Simulation summary

| Crystal | Space group | System | Method | Remark | Result |
|---|---|---|---|---|---|
| AgCuIn2Sn2S8 | Imm2, orthorhombic | - | r²SCAN | - | electronic permittivity 8.22; ionic permittivity 5.43; refractive index 2.87; birefringence 0.026; reflectance below the gap 0.233; electronic polarisability 51.3 Å³ per formula unit |
| BS | R3m, rhombohedral | - | optB86b-vdW | - | barrier to sliding 1.01 meV/Å²; barrier to sliding, at the harder gap if there are two 1.01 meV/Å² |
| C24H24N2O8 | P-1 | - | r2SCAN+rVV10 | - | bulk over shear modulus 2.44; longitudinal sound speed 3.38 km/s; transverse sound speed 1.74 km/s; mean sound speed 1.95 km/s; Debye temperature 280 K; minimum lattice thermal conductivity 0.89 W/(m K) |
| BaMg5As4 | P-3m1, trigonal | Al atom occupying a Mg lattice site, Wyckoff position 2d (1/3, 2/3, 0.21), most favorable growth conditions for the defect | r2SCAN with HSE06 band edges | - | formation energy with Fermi level in mid gap -0.10 eV |
| NiHfBr6 | P-31c, trigonal | - | r2SCAN+U | - | bulk modulus 11 GPa |
| NbFeGe | P4/nmm, tetragonal | - | r²SCAN | - | permittivity at 633 nm (ε1) 2.4; permittivity at 633 nm (ε2) 23 |
| Na4CdU3N8 | R-3m, rhombohedral | C atom occupying a N lattice site, 6c site (0, 0, 0.23) | r2SCAN with HSE06 band edges | further charges may be stable | transition level above valence band (+3/-1) 0.59 eV; transition level below conduction band (+3/-1) 1.68 eV |
| Ba4PbTi3O12 | Imm2, orthorhombic | - | r²SCAN | - | density 6.65 g/cm³; energy above competing phases 6 meV/atom; cohesive energy 5.98 eV/atom |
| V15Au | Pmmm | - | r²SCAN | - | mean Bader charge (V) 0.14 e; mean Bader charge (Au) -2.06 e |
| BaBeTe2 | I4/mcm, tetragonal | - | r2SCAN+rVV10 | - | formation energy -1.13 eV per atom |
| Zn2Ge2AsP3 | C2 | Fe on Zn's site, in the growth that favours it most | r2SCAN with HSE06 band edges | - | formation energy with Fermi level in mid gap 1.11 eV |
| U3O8 | Cmmm, orthorhombic | - | r2SCAN+U | - | bulk modulus 182 GPa |
| Zr3CoNiPdAl3 | P-6, hexagonal | (10-10) surface, outermost layer Al, subsurface NiAl and, on the other side, outermost layer Pd, subsurface Zr | r²SCAN | - | mean surface energy 2.07 J/m²; mean tensile surface stress averaged over directions 1.2 N/m |
| SrCu2Te2 | I4/mmm | -2.4% uniaxial strain along [100] | r²SCAN | without LO-TO splitting | highest zone-center phonon frequency 144 cm⁻¹ |
| LaNiC2 | Amm2, orthorhombic | (100) surface, outermost layer La, subsurface NiC2 | r²SCAN | - | work function 3.24 eV |
| Sr2Bi2O2Te3 | C2/m, monoclinic | - | r2SCAN+rVV10 | - | hole mass (at 5° from the normal to the bc plane) 0.20 m_e; hole mass (along b) 0.32 m_e; hole mass (at 5° from c) 1.2 m_e |